DFT results

* monoclinic zirconia, [010]–[100] shear strain: +1.5%: DFT-PBEsol (remark: doubtful) harmonic mean of the directional hole effective masses 2.747 m_e
* Ca$_{2}$CuGa$_{3}$ (Pmm2): DFT-r2SCAN spectral width of the hyperbolic regime 0.00 eV, mean imaginary dielectric constant ε₂ due to interband transitions at wavelengths of 800 to 2500 nm 20
* CsTlAsH (P3m1): r2SCAN+rVV10 in-plane (ab) hole effective mass 0.75 m_e, hole mass parallel to the c-axis 1.5 m_e
* Nb$_{2}$O$_{2}$(Se$_{2}$O$_{5}$)(SeO$_{3}$)$_{2}$ (Pc), native O interstitial: DD-RSH-CAM (remark: further charges may be stable) (0/2−) transition level above the valence band 3.31 eV, (0/2−) transition level below the conduction band 1.58 eV
* AgIn$_{3}$P$_{2}$Te$_{2}$ (P-4m2): DFT-PBEsol frequency of the lowest Γ-point optical mode (negative values denote imaginary frequencies) 27.25 1/cm
* Ti$_{6}$VNi$_{5}$ (P2/m): DFT-r2SCAN average Bader volume of Ti 10.6 Å3, average Bader volume of V 14.7 Å3, average Bader volume of Ni 17.3 Å3
* zirconium silicate (I4$_{1}$/amd), diffusion of interstitial In, zircon-type, charge state +1: DFT-r2SCAN migration energy barrier along the [0 0 1] direction 0.17 eV, upper bound to the energy barrier for migration in three dimensions 1.75 eV
* SrSiF6 (R-3m), holes: r2SCAN + SOC Seebeck coefficient α for a doping density of 1e+18/cm³ at 600 K 736 uV/K, Seebeck coefficient α for a doping density of 1e+19/cm³ at 600 K 538 uV/K, Seebeck coefficient α for a doping density of 1e+20/cm³ at 600 K 341 uV/K, Seebeck coefficient α for a doping density of 1e+21/cm³ at 600 K 156 uV/K
* Ta$_{4}$Mo$_{5}$ (P-3m1): AM05 calculated electronic band gap 0.00 eV
* Nb2BS (P63/mmc): DFT-r2SCAN interband ε$_{2}$ at 3 eV 12, interband ε$_{2}$ at 5 eV 12
* Gd(OH)$_{2}$Cl (P2$_{1}$/m): PBEsol, at the ground state's structure estimated E$_{C}$ − E_5d(Ce³⁺) 0.47 eV
* Ba7La (Fm-3m): DFT-r2SCAN G-modulus 4.1 GPa, Young's modulus 10.8 GPa, negative ratio of transverse to axial strain 0.31, theoretical density 3.71 g/cm3, bulk modulus of elasticity 9.4 GPa, universal anisotropic index 13